First-principles data

r2SCAN predicts that Mg5Ir (C2/m) has a modulus of rigidity of 33.7 GPa, a tensile modulus of 82.9 GPa, a ν of 0.23, a crystallographic density Dx of 4.49 g/cm³, a modulus of hydrostatic compression of 48.1 GPa and a universal anisotropy index A^U of 4.0. r2SCAN+U gives monoclinic lithium hexafluorotitanate(III) a magnetic moment per atom of 0.10 μB/atom.